Calculated properties

Crystal & Space group & Functional & Result \\
\hline
GaAl$_2$P$_2$As & P3m1 & DFT-LDA & volume of the conventional unit cell (6 atoms) 124.5 Å³ \\
Sn4S3Se & C2/m & HSE & volume of the conventional unit cell 401.4 Å³; number of atoms in the cell 16 \\
Rb$_2$Te$_5$ & C2/m & PET-MAD-S 1.6 (machine-learned potential) & volume of the conventional unit cell 559.6 Å³; number of atoms in the cell 14; volume per atom 39.97 Å³ \\
Cu3Au-type Pt$_3$Mn & - & r²SCAN & volume of the conventional unit cell 59.76 Å³; number of atoms in the cell 4 \\